DFT results

| Formula | Symmetry | Method | Result |
|---|---|---|---|
| Hf2Au3Cu | P4mm | LDA | unit cell volume (6 atoms) 99.98 Å³ |
| monoclinic BaCa₂Sr₂Te₅ | C2/m | MACE-MPA-0 (machine-learned potential) | conventional cell volume 742.3 Å³; number of formula units Z 2 |
| trigonal N₂SiZn | P3m1 | PBE | cell volume V (Z = 1) 43.10 Å³ |
| rhombohedral AlPSZn | R3m | PBEsol | cell volume (hexagonal axes, Z = 3) 237.3 Å³ |
| AlB2-type B₂Sc | P6/mmm | PBEsol | conventional cell volume (3 atoms) 29.48 Å³; volume per atom 9.826 Å³ |
| ZrIrSb | F-43m | r2SCAN+D4 | unit cell volume 251.8 Å³; number of formula units Z 4 |
| orthorhombic BaO₃Ti | - | SevenNet-l3i5 (machine-learned potential) | unit cell volume 135.7 Å³; number of formula units Z 2 |
| Li5Cu3Ti3GeO12 | P-1 | r2SCAN+U | unit cell volume (48 atoms) 473.8 Å³ |
| orthorhombic CoIr₂Ni₃Pd₂Si₄ | Fmm2 | r2SCAN | unit cell volume (48 atoms) 591.8 Å³ |
| SnV2Te4 | C2/m | PET-OMat-S (machine-learned potential) | unit cell volume 368.4 Å³; number of atoms in the cell 14 |
| monoclinic Bi₂O₄Zn | C2/m | r2SCAN | conventional cell volume (Z = 2) 210.8 Å³ |
| tetragonal Al₅CuZr | P4/mmm | HSE06 | cell volume 117.1 Å³; number of formula units Z 1; volume per atom 16.73 Å³ |
| orthorhombic Na₂O₄Pd₃ | Immm | HSE06 | volume of the conventional unit cell 219.7 Å³; number of formula units Z 2; volume per atom 12.20 Å³ |
| tetragonal BaPdSn₃ | I4mm | r2SCAN | volume of the unit cell (Z = 2) 273.1 Å³; volume per atom 27.31 Å³ |
| 2H-CSi | P6₃mc | PBE+D3(BJ) | unit-cell volume (4 atoms) 41.08 Å³ |
| ZnInGaTe4 | I-4 | r2SCAN+rVV10 | unit cell volume 447.6 Å³; number of atoms in the cell 14 |
| monoclinic ordered Zr₀.₅Ti₀.₅Pt₅ | C2/m | EAM (force field) | unit cell volume (24 atoms) 381.6 Å³ |
| tetragonal CaIn₂Sb | P4/mmm | r2SCAN | unit cell volume (4 atoms) 108.6 Å³ |
| rhombohedral Ge₂NaO₃Rb | R32 | r2SCAN | volume of the unit cell (hexagonal axes, Z = 3) 395.0 Å³ |
| Hf2ZrTi3NiAl2 | Pm | LDA | volume of the conventional unit cell 153.3 Å³; number of formula units Z 1 |
| hexagonal NY | P6̄m2 | r2SCAN+rVV10 | unit-cell volume (2 atoms) 29.27 Å³ |
| monoclinic Bi₂Ge₂Se₅ | Cm | PBEsol | cell volume 475.4 Å³; number of atoms in the cell 18 |
| tetragonal PdZnZr₄ | P4/mmm | optB88-vdW | unit-cell volume 120.8 Å³; number of atoms in the cell 6 |
| trigonal AlGa₃P₂Sb₂ | P3m1 | r2SCAN | unit cell volume 196.6 Å³; number of formula units Z 1; volume per atom 24.57 Å³ |
| monoclinic Ag₄Au₄In | C2/m | r2SCAN | unit cell volume 320.6 Å³; number of atoms in the cell 18; volume per atom 17.81 Å³ |
| trigonal AlGaNP | P3m1 | PBEsol | unit cell volume 61.72 Å³; number of atoms in the cell 4; volume per atom 15.43 Å³ |
| tetragonal LiP₂Rb₂Y | P4̄m2 | r2SCAN | unit-cell volume 172.1 Å³; number of atoms in the cell 6; volume per atom 28.69 Å³ |
| monoclinic Mg₁₆NiP₁₆Sr₇ | Cm | PBEsol | unit cell volume (Z = 2) 1797 Å³ |
| TaSbO5 | Pm | PBEsol | unit cell volume (7 atoms) 96.15 Å³ |
| monoclinic Br₂CdI₂Pb | C2/m | r2SCAN+D3(BJ) | volume of the conventional unit cell 433.2 Å³; number of formula units Z 2; volume per atom 36.10 Å³ |
| PtPdSn2 | P-3m1 | optB86b-vdW | cell volume 81.19 Å³; number of atoms in the cell 4; volume per atom 20.30 Å³ |
| rhombohedral Bi₄Se₃ | R3̄m | PBE | cell volume V (hexagonal axes) 672.0 Å³; number of formula units Z 3 |